Simulation summary

RbAmS4 (P4/nbm) / r2SCAN+rVV10 / DOS-weighted average of E − EF over occupied S 3p states -3.19 eV
ReAlGe (I4mm), at 600 K / r2SCAN / ω at 50% κph accumulation 105 cm⁻¹ / ω at 90% κph accumulation 157 cm⁻¹
LaY2NC2 (P-3m1), -1% isotropic strain within the (0001) plane / r2SCAN / unit-cell parameter a 3.573 Å / length of lattice vector c 9.163 Å / crystallographic density Dx 5.816 g/cc / average distance from each atom to its closest neighbor 2.539 Å / minimum distance from Y to its nearest neighbors 2.485 Å / maximum first-shell bond length around yttrium 2.561 Å
HgSnSe (Cmme), at 6 GPa / PBEsol / mean density of states in a window of roughly ±0.2 eV centred on EF 0.152 states/eV per atom
tin(II) tetraborate (SnB4O7) (Pmn21), Sb incorporated on the Sn sublattice (Sb_Sn) / r2SCAN with HSE06 band edges (remark: further charges may be stable) / number of unpaired spins in charge state +1 0.00 / number of unpaired spins in charge state 0 1 / number of unpaired spins in charge state -1 0.00
Sr3Ca5Te8 (R-3m), T = 300 K / r2SCAN+rVV10 / ω at 50% κph accumulation 48 cm⁻¹ / ω at 90% κph accumulation 92 cm⁻¹
Sr2Zn3Al5 (P-4m2) / HSE06 (remark: doubtful: it includes the strain energy of another functional's geometry) / enthalpy of formation -0.26 eV/atom
MgZr6Sn (P-6m2) / LDA / volume per atom 21.1 A^3/atom